Computed values

Task: estimate the hybrid DFT (HSE06) result for Zn2SbFe3O8 (space group R-3m).
Answer: net moment 0.93 μB per atom

Q: What does r2SCAN+U give for Mn4Nb2O9 (space group P-3c1) (at 600 K)?
A: The cubic forces at classical thermal displacements percent of harmonic is 24, the four phonon percent of heat carrying phonons scattering is 16 and the tunnelling percent of conductivity is 37.